Computed values

| Compound | Space group | Method | Result |
|---|---|---|---|
| LaMgRh2Ga2 | P-3m1 | r2SCAN meta-GGA | per-atom electron population of the occupied La(5d) states 2.0; lanthanum 5d band centre (filled states only, Fermi level at zero) -2.03 eV; per-atom electron population of the occupied La(4f) states 0.1; lanthanum 4f band centre (filled states only, Fermi level at zero) -1.56 eV; per-atom electron population of the occupied Rh(4d) states 8.5; rhodium 4d band centre (filled states only, Fermi level at zero) -2.47 eV |
| Pr$_3$Ni$_4$Ge$_4$ | #71 | r2SCAN meta-GGA | per-atom electron population of the occupied Ge(4p) states 3.1; germanium 4p band centre (filled states only, Fermi level at zero) -2.79 eV |